DFT results

compound	symmetry	functional	result
tetragonal Ga2Ir4MgSc	P4/mmm, no. 123	HSE06	elastic constant C33 349.3 GPa; elastic constant C44 123.9 GPa; Poisson's ratio (Hill average) 0.272
orthorhombic Pd2SiTm	Pnma, no. 62	r²SCAN	electrons per atom (filled shells, Tm 5d) 2.0; band centre from the Fermi level (filled shells, Tm 5d) -3.01 eV; electrons per atom (filled shells, Pd 4d) 9.3; band centre from the Fermi level (filled shells, Pd 4d) -3.82 eV; electrons per atom (filled shells, Si 3p) 3.0; band centre from the Fermi level (filled shells, Si 3p) -3.73 eV